Calculated properties

Ba4Gd2Cd3S10 (Cmc2_1); r2SCAN+rVV10; specific heat capacity at constant volume c_V (T = 298 K) 0.293 J g⁻¹ K⁻¹
2H-copper scandium oxide (P6_3/mmc); r2SCAN meta-GGA; specific heat capacity at constant volume c_V (T = 298 K) 0.556 J g⁻¹ K⁻¹
RbAg(NO3)2 (P2_1/c); r2SCAN meta-GGA; specific heat capacity at constant volume c_V (T = 298 K) 0.530 J g⁻¹ K⁻¹
Cu2TiS3 (C2/m); r2SCAN meta-GGA; specific heat capacity at constant volume c_V (T = 298 K) 0.497 J g⁻¹ K⁻¹
erbium vanadate (I4_1/amd); r2SCAN meta-GGA; specific heat capacity at constant volume c_V (T = 298 K) 0.392 J g⁻¹ K⁻¹
BaCo(SeO3)2 (Pnma); r2SCAN+U; specific heat capacity at constant volume c_V (T = 298 K) 0.434 J g⁻¹ K⁻¹
La2Pt2O7 (Fd-3m); r2SCAN meta-GGA; specific heat capacity at constant volume c_V (T = 298 K) 0.275 J g⁻¹ K⁻¹
Ca3SiO5 (P63mc); r2SCAN meta-GGA; specific heat capacity at constant volume c_V (T = 298 K) 0.733 J g⁻¹ K⁻¹
SrSi7P10 (P1); r2SCAN meta-GGA; specific heat capacity at constant volume c_V (T = 298 K) 0.618 J g⁻¹ K⁻¹
GeSiAsP (P3m1); r2SCAN+rVV10; specific heat capacity at constant volume c_V (T = 298 K) 0.420 J g⁻¹ K⁻¹
MnIn2F6 (P-1); r2SCAN+U; specific heat capacity at constant volume c_V (T = 298 K) 0.501 J g⁻¹ K⁻¹
K3CuS2 (R-3c); r2SCAN+rVV10; specific heat capacity at constant volume c_V (T = 298 K) 0.578 J g⁻¹ K⁻¹